Calculated properties

crystal	symmetry	method	plasma frequency [eV]	rms Fermi velocity [×10⁵ m/s]	resistivity times mean free path [×10⁻¹⁶ Ω m²]	lowest plasma frequency [eV]	highest plasma frequency [eV]	resistivity times mean free path along best axis [×10⁻¹⁶ Ω m²]
NiRhGe2	Pmc21	DFT-r2SCAN	3.51	4.33	18.7	2.60	4.29	14.6
orthorhombic La4Au3In intermetallic	Pmm2	DFT-r2SCAN	3.14	3.70	19.9	2.16	3.93	13.4